{"formula": "BaSbO2Br", "sg": "Cmcm", "xc": "r2SCAN+rVV10", "ρ_calc [g/cc]": 5.66, "energy above the convex hull of competing phases [meV per atom]": -73, "cohesive energy (E_coh) [eV atom⁻¹]": 4.70}
{"formula": "Ba11InSb2As7", "sg": "Iba2", "xc": "Boltzmann equation in r2SCAN+rVV10", "proportion of κ_lat due to interband phonon tunnelling at 300 K (r2SCAN with vdW interactions) [%]": 42, "mode-averaged phonon linewidth normalized by frequency at 300 K in r2SCAN with van der Waals corrections [%]": 3.2}
{"formula": "Pt2AgSn", "sg": "#123", "xc": "r2SCAN meta-GGA", "mean net atomic charge of Pt from Bader analysis [e]": -0.57, "mean net atomic charge of Ag from Bader analysis [e]": 0.16, "mean net atomic charge of Sn from Bader analysis [e]": 0.98}
{"formula": "Mg5Au3", "sg": "#140", "xc": "r2SCAN meta-GGA", "free-carrier plasma energy without interband screening [eV]": 4.87, "lowest of the three principal unscreened plasma energies [eV]": 4.75, "lowest plasmon frequency [eV]": 9.80, "plasmonic quality factor −ε1/ε2 at 633 nm": 1.2, "solar energy absorption of an opaque layer [%]": 22, "T_vis of a 10 nm film [%]": 21}
{"formula": "Ag2CdGeSeTe3", "sg": "#40", "xc": "r2SCAN meta-GGA", "E_form [eV atom⁻¹]": -0.2}
{"formula": "Mg2Cu3Ge", "sg": "#194", "xc": "r2SCAN meta-GGA", "g(EF) [per eV per atom]": 0.21}
{"formula": "CaAg2Ga2", "sg": "#139", "xc": "r2SCAN meta-GGA", "Ga–Ga nearest-neighbor distance [Å]": 2.47, "shortest Ag–Ga distance [Å]": 2.62, "shortest Ca–Ga distance [Å]": 3.34}
{"formula": "K3Sm2AcSe6", "sg": "#12", "xc": "r2SCAN+rVV10", "effective mass of electrons [m0]": 0.55}
{"formula": "Rb2KHoF6", "sg": "#14", "xc": "r2SCAN meta-GGA", "remark": "4f levels left out", "energy above the convex hull [meV per atom]": 0.0, "ρ_calc [g/cc]": 4.14}
{"formula": "Zr2GaGe3", "sg": "#38", "xc": "r2SCAN meta-GGA", "Drude plasma frequency in the a direction [eV]": 3.5, "Drude plasma frequency along b [eV]": 5.0, "plasma energy along the c axis [eV]": 2.9}
{"formula": "C16H13F6N5O", "sg": "#1", "xc": "r2SCAN+rVV10", "number of electrons in occupied 2p states per N atom": 3.4, "centroid of the occupied N 2p PDOS (E_VBM = 0) [eV]": -4.65, "number of electrons in occupied 2p states per F atom": 5.2, "centroid of the occupied F 2p PDOS (E_VBM = 0) [eV]": -6.13}
{"formula": "indium replacing silicon at the interface between Ti5Si3(0001) and Si(111)", "case": "1.95 x 10^14 cm^-2", "xc": "r2SCAN meta-GGA", "remark": "another sort of site lies lower; an idealized interface; this method failed its lab check", "change in electron barrier height upon doping [eV]": 0.02}
{"formula": "C24H22Cu2I2N4", "sg": "#2", "xc": "r2SCAN+rVV10 shifted to the HSE06 gap", "zero-frequency electronic refractive index": 1.87, "ε∞": 3.50, "index of refraction n for 589 nm light": 1.92, "zero-frequency electronic birefringence Δn(0)": 0.262, "birefringence at 589 nm": 0.294, "Abbe number Vd": 23}
{"formula": "CaPd6Bi", "sg": "#123", "xc": "r2SCAN meta-GGA", "number of electrons in occupied 4d states per Pd atom": 9.4, "EF-referenced center of mass of the occupied Pd 4d partial DOS [eV]": -2.59, "number of electrons in occupied 6s states per Bi atom": 1.7, "EF-referenced center of mass of the occupied Bi 6s partial DOS [eV]": -11.34, "number of electrons in occupied 6p states per Bi atom": 2.9, "EF-referenced center of mass of the occupied Bi 6p partial DOS [eV]": -4.75}
{"formula": "TaW2B3", "sg": "Cmcm", "xc": "Meep, on r2SCAN+D4", "wire-grid polarizer extinction ratio at 193 nm [dB]": 26.3, "transmittance of the wire-grid polariser at a wavelength of 193 nm [%]": 31}
{"formula": "ScMo5", "sg": "Cmmm", "xc": "r2SCAN meta-GGA", "lowest zone-centre optic mode frequency (negative when imaginary) [cm⁻¹]": 175.7}
{"formula": "Ba2SrRhO6", "sg": "#225", "xc": "r2SCAN meta-GGA", "avg. spin mag. moment per Rh (own + induced) [μ_B]": 2.87}
{"formula": "chalcopyrite CuAlS2", "xc": "r2SCAN meta-GGA", "rms atomic displacement of copper per Cartesian direction at 0 K [Å]": 0.053, "rms atomic displacement of aluminum per Cartesian direction at 0 K [Å]": 0.051, "rms atomic displacement of sulfur per Cartesian direction at 0 K [Å]": 0.049}
{"formula": "VNb3C2N2", "sg": "#156", "xc": "DFT (PBEsol)", "lowest zone-centre optic mode frequency (negative when imaginary) [cm⁻¹]": 114.7, "basal-plane resistivity due to electron-phonon scattering at 300 K [μΩ·cm]": 21.61, "300 K lattice-scattering resistivity along c [μΩ·cm]": 54.07, "e-ph coupling constant": 0.431, "mean free path le of conduction electrons at 300 K [nm]": 4.474}
{"formula": "CuAgCl2", "sg": "#115", "xc": "DFT (PBEsol)", "lowest zone-centre optic mode frequency (negative when imaginary) [cm⁻¹]": 28.03}
{"formula": "CaNi2Sb2", "sg": "#139", "xc": "r2SCAN meta-GGA", "atomic volume [A^3/atom]": 20}
{"formula": "Ca10(O2)(PO4)6", "sg": "P1", "xc": "r2SCAN meta-GGA", "magnetization M [μB per atom]": 0.0}
{"formula": "glassy silicon strontium lanthanum oxide (Si0.71Sr0.19La0.1O1.76)", "xc": "r2SCAN+rVV10", "remark": "a learned potential made the glass", "harmonic heat capacity at 100 K [kJ/(kg K)]": 0.236, "harmonic heat capacity at 150 K [kJ/(kg K)]": 0.347, "harmonic heat capacity at 200 K [kJ/(kg K)]": 0.436, "harmonic heat capacity at 250 K [kJ/(kg K)]": 0.508, "harmonic heat capacity at 300 K [kJ/(kg K)]": 0.568, "harmonic heat capacity at 400 K [kJ/(kg K)]": 0.657}
{"formula": "MoAg", "sg": "R-3m", "xc": "DFT (PBEsol)", "E_form [eV atom⁻¹]": 0.5}